| crystal | space group | theory | bulk modulus [GPa] | lab value |
|---|---|---|---|---|
| Al18Ti2Mg3 | Fd-3m | r2SCAN meta-GGA | 87 | - |
| Pr2AlTe | Cmcm | r2SCAN meta-GGA | 58 | - |
| La5LiSi4ON10 | P1 | r2SCAN meta-GGA | 143 | - |
| Pr2W3O12 | C2/c | r2SCAN meta-GGA | 68 | - |
| PtNb4Ta5 | P4/mmm | r2SCAN meta-GGA | 202 | - |
| cubic aluminum monophosphide | - | r²SCAN+D3 | 93 | bulk modulus 95 GPa |
| In3NaAs2Se2 | P-4m2 | PET-MAD-S 1.6 (machine-learned potential) | 40 | - |
| MoVCaO6 | Cc | r²SCAN+U | 105 | - |
| Ni6NbSc | Pmm2 | r2SCAN meta-GGA | 190 | - |
| TmNi2Ge2 | I4/mmm | r2SCAN meta-GGA | 135 | - |
| WTi | P21/m | r2SCAN meta-GGA | 199 | - |
| Ru4CaAs12 | Im-3 | r2SCAN meta-GGA | 133 | - |
| AuPdBa6 | R-3 | r2SCAN meta-GGA | 13 | - |
| ordered ZnTe0.5Se0.5 | R3m | r²SCAN+rVV10 | 59 | - |
| VWFe2 | P4/mmm | r2SCAN meta-GGA | 179 | - |
| Al5RhHf | P4/mmm | r2SCAN meta-GGA | 125 | - |